Computed values

When ordered Mg0.25Cd0.75Te0.5Se0.5 (Cmm2, #35) is calculated with PBEsol+D3(BJ), the conventional cell volume (16 atoms) is 483.6 Å³. When YHTeSe (Pm, #6) is calculated with DFT (LDA), the conventional cell volume (Z = 2) is 200.7 Å³. We ran DFT (LDA) on zinc selenide (P63/mmc, #194) and found that its conventional cell volume is 71.41 Å³ and its number of formula units Z is 2. We ran MS-B86bl on BaSrF2 (R-3m, #166) and found that its conventional cell volume (hexagonal axes) is 357.1 Å³ and its number of formula units Z is 3.